At the DD-r2SCANH with spin-orbit coupling level, AgBa$_{2}$O$_{4}$Sc in P4/mmm shows an E$_{g}$^dir − E$_{g}$ (DD-r2SCANH) of 0.19 eV.
At the DD-r2SCANH level, Mg3Ti2O7 in Cmc21 shows an E$_{g}$^dir − E$_{g}$ (DD-r2SCANH) of 0.00 eV.
According to DD-r2SCANH with spin-orbit coupling, Al$_{2}$Mg$_{3}$Se$_{6}$ in R3 has an E$_{g}$^dir − E$_{g}$ (DD-r2SCANH) of 0.02 eV.
At the DD-r2SCANH with spin-orbit coupling level, orthorhombic Bi$_{2}$O$_{5}$Si in Cmc2$_{1}$ shows an E$_{g}$^dir − E$_{g}$ (DD-r2SCANH) of 0.07 eV.